## tetragonal copper chromium sulfide Cu₂CrS₄ (P4̄2m, #111)
r²SCAN+rVV10 results
isochoric heat capacity (50 K): 35.7 J/(mol K)
isochoric heat capacity (100 K): 79.1 J/(mol K)
isochoric heat capacity (200 K): 130.9 J/(mol K)
isochoric heat capacity (298 K): 151.2 J/(mol K)
isochoric heat capacity (600 K): 168.0 J/(mol K)
isochoric heat capacity (1000 K): 172.2 J/(mol K)

## Ag6InSb (P-6m2)
r2SCAN results
energy above hull: 67 meV/atom
cohesive energy: 2.77 eV/atom
states at Fermi level: 0.24 per eV per atom
unenhanced Sommerfeld coefficient: 4.56 mJ/(mol K²)
density: 9.68 g/cm³
formation energy with spin-orbit coupling: 0.006 eV/atom

## monoclinic Ag-Au-Zn compound Ag₅Au₅Zn₂ (C2/m, #12)
r2SCAN results
energy above hull: 22 meV/atom
cohesive energy: 2.97 eV/atom
states at Fermi level: 0.26 per eV per atom
unenhanced Sommerfeld coefficient: 7.3 mJ/(mol K²)
density: 13.59 g/cm³
formation energy with spin-orbit coupling: -0.106 eV/atom

## cubic Sr-Mg-Rh compound SrMgRh₄ (F4̄3m, #216)
r2SCAN results
energy above hull: 94 meV/atom
cohesive energy: 4.42 eV/atom
states at Fermi level: 1.11 per eV per atom
unenhanced Sommerfeld coefficient: 15.66 mJ/(mol K²)
density: 8.29 g/cm³

## NiPdZn2 (Fm-3m)
r2SCAN results
energy above hull: 55 meV/atom
cohesive energy: 3.29 eV/atom
states at Fermi level: 0.53 per eV per atom
unenhanced Sommerfeld coefficient: 5.00 mJ/(mol K²)
density: 9.57 g/cm³

## TiPt4Al3 (P4/mmm)
PBEsol+DMFT results
electronic heat capacity coefficient γ: 11.664 mJ/(mol K²)

## monoclinic bismuth copper oxide BiCuO₃ (P2₁/c, #14)
r2SCAN results
isochoric heat capacity (50 K): 23.0 J/(mol K)
isochoric heat capacity (100 K): 46.5 J/(mol K)
isochoric heat capacity (200 K): 80.0 J/(mol K)
isochoric heat capacity (298 K): 98.5 J/(mol K)
isochoric heat capacity (600 K): 117.0 J/(mol K)
isochoric heat capacity (1000 K): 121.5 J/(mol K)

## Mn2RuSi (F-43m)
r2SCAN results
vibrational entropy (50 K): 6.8 J/(mol K)
vibrational entropy (100 K): 28.8 J/(mol K)
vibrational entropy (200 K): 75.2 J/(mol K)
vibrational entropy (298 K): 109.6 J/(mol K)
vibrational entropy (600 K): 175.6 J/(mol K)
vibrational entropy (1000 K): 225.6 J/(mol K)